Simulation summary

Na2AgZn2TaO6 (space group C2/m) by r²SCAN => cell volume (24 atoms) 275.0 Å³
HoTh2Si2 (space group P4/mbm) by r²SCAN => cell volume (10 atoms) 250.3 Å³
HfTe2 (space group R-3m) by r2SCAN+rVV10 => cell volume (hexagonal axes) 285.8 Å³, number of atoms in the cell 9
Sn5GeSi4 (space group Imm2) by PET-MAD-S 1.6 (machine-learned potential) => cell volume 550.6 Å³, number of formula units Z 2
CaMg2Bi2 (space group P-3m1) by PBE+D3(BJ) => cell volume 145.6 Å³, number of formula units Z 1
TiCuGaAl (space group Pmmm) by PBEsol => cell volume (4 atoms) 56.56 Å³
Sb4AlNAs4 (space group I-4) by LDA => cell volume (20 atoms) 467.1 Å³
In2SbBr (space group Cm) by r2SCAN+D3(BJ) => cell volume 813.0 Å³, number of formula units Z 6
RbCuO2 (space group Cmcm) by r²SCAN => cell volume (Z = 4) 314.1 Å³
Al6Sb4Te3 (space group Imm2) by r2SCAN+rVV10 => cell volume (26 atoms) 790.4 Å³
Zr2VPd3Si3 (space group Amm2) by PBE => cell volume 285.2 Å³, number of atoms in the cell 18
potassium tetrafluoroaluminate (space group I-4m2) by PBEsol => cell volume 185.0 Å³, number of atoms in the cell 12
Co6GaGe (space group Fm-3m) by r²SCAN => cell volume (32 atoms) 371.8 Å³
Ga3AlAs4 (space group Cm) by MACE-MPA-0 (machine-learned potential) => cell volume 378.7 Å³, number of formula units Z 2
MoIrRh3Ni3 (space group P-4m2) by PBEsol => cell volume (8 atoms) 101.4 Å³, volume per atom 12.68 Å³
Ge3Si3N8 (space group Pm) by PBE => cell volume 162.6 Å³, number of formula units Z 1